r2SCAN+rVV10 gives AgTeO2F [P21/m] a bulk modulus (K) of 38.9 GPa.
r2SCAN meta-GGA predicts that tetragonal InRhHfMg [P4mm, no. 99] has a bulk modulus (K) of 81.2 GPa.
r2SCAN meta-GGA predicts that tetragonal Al₆VZr [P4/mmm, no. 123] has a bulk modulus (K) of 118 GPa.